{"formula": "TaVGe", "sg": "P3m1", "xc": "r²SCAN", "calculated band gap [eV]": 0.00}
{"formula": "SrCaPd", "sg": "Pnma", "xc": "r²SCAN", "calculated band gap [eV]": 0.00}
{"formula": "Li4LuTaO6", "sg": "Imm2", "xc": "HSE", "calculated band gap [eV]": 5.23}
{"formula": "In2SiF6", "sg": "Fm-3m", "xc": "HSE", "calculated band gap [eV]": 4.69}
{"formula": "CdHg2S3", "sg": "I-4m2", "xc": "AM05", "calculated band gap [eV]": 0.00}
{"formula": "Cs2GeBrCl3", "sg": "Aem2", "xc": "HSE", "calculated band gap [eV]": 2.86}
{"formula": "K2NiP2", "sg": "Cmcm", "xc": "HSE", "calculated band gap [eV]": 1.81}
{"formula": "KCu2TaSe4", "sg": "Ama2", "xc": "DD-r²SCANH with spin-orbit coupling", "calculated band gap [eV]": 2.90}